Simulation summary

crystal & space group & method & remark & result \\
\hline
CaMnCl4 & P2/m & r²SCAN+U+rVV10 & - & exfoliation energy 10.7 meV/Å²; exfoliation energy 46 meV/atom; exfoliation energy from a better stacking 11.3 meV/Å²; layer ionisation energy 7.51 eV \\
PuNBr & P4/nmm & r²SCAN+rVV10 & - & exfoliation energy 21.4 meV/Å²; exfoliation energy 54 meV/atom; layer ionisation energy 5.29 eV; layer electron affinity 5.12 eV \\
LiAuI4 & P21/c & r²SCAN+D4 & - & exfoliation energy 11.4 meV/Å² \\
ZrCl & P-3m1 & r²SCAN+rVV10 & - & exfoliation energy 17.5 meV/Å²; exfoliation energy 42 meV/atom; layer states at Fermi level 0.40 per eV per atom; layer work function 4.54 eV; layer net moment 0.14 μB per formula unit \\
YInTe3 & Cmc2_1 & r²SCAN+rVV10 & - & exfoliation energy 15.3 meV/Å²; exfoliation energy without the dispersion term 3.13 meV/Å² \\
LiGa(NH2)4 & P2_1 & r²SCAN+rVV10 & - & exfoliation energy 15.4 meV/Å²; exfoliation energy 23 meV/atom; layer ionisation energy 4.90 eV; layer electron affinity 1.11 eV \\
InSnSe & P-3m1 & r²SCAN+rVV10 & - & exfoliation energy 16.4 meV/Å²; exfoliation energy 43 meV/atom; exfoliation energy from a better stacking 16.8 meV/Å²; layer states at Fermi level 0.09 per eV per atom; layer band overlap 0.17 eV \\
Ni2SnTe2 & P6_3/mmc & r²SCAN+rVV10 & - & exfoliation energy 33.4 meV/Å²; exfoliation energy 86 meV/atom; layer states at Fermi level 0.47 per eV per atom; layer work function 5.13 eV; layer thickness between outermost nuclei 5.30 Å \\
SiS & Cmc21 & r²SCAN+rVV10 & - & exfoliation energy 15.0 meV/Å²; exfoliation energy 49 meV/atom; layer ionisation energy 5.23 eV; layer electron affinity 4.64 eV; layer thickness between outermost nuclei 4.06 Å \\
TaSe2 & C2/m & r²SCAN+rVV10 & - & exfoliation energy 24.9 meV/Å²; exfoliation energy 88 meV/atom; layer states at Fermi level 0.42 per eV per atom; layer work function 5.03 eV; layer thickness between outermost nuclei 3.39 Å \\
BiAlSe3 & Ama2 & r²SCAN+rVV10 & - & exfoliation energy 12.0 meV/Å²; exfoliation energy 31 meV/atom; exfoliation energy from a better stacking 15.4 meV/Å² \\
SnTe & Pnma & r²SCAN+rVV10 & - & exfoliation energy 28.1 meV/Å²; exfoliation energy 148 meV/atom; layer ionisation energy 4.21 eV \\
Ba2NiZn & R3m & r²SCAN+rVV10 & - & exfoliation energy 37.1 meV/Å²; exfoliation energy 153 meV/atom; layer states at Fermi level 0.97 per eV per atom; layer work function 2.74 eV; layer thickness between outermost nuclei 4.17 Å \\
Li2PdBr5 & Cmcm & r²SCAN+rVV10 & - & exfoliation energy 13.2 meV/Å²; exfoliation energy 53 meV/atom; layer states at Fermi level 0.08 per eV per atom; layer work function 6.27 eV; layer thickness between outermost nuclei 5.05 Å \\
MgV2I6 & C2/m & r²SCAN+U+rVV10 & - & exfoliation energy 12.8 meV/Å²; exfoliation energy 62 meV/atom; layer ionisation energy 5.93 eV \\
C7H14ClN10NdO6 & P-1 & r²SCAN+rVV10 & 4f levels left out & exfoliation energy 33.5 meV/Å²; exfoliation energy 38 meV/atom; exfoliation energy without relaxing the layer 44.2 meV/Å²; layer ionisation energy 6.04 eV \\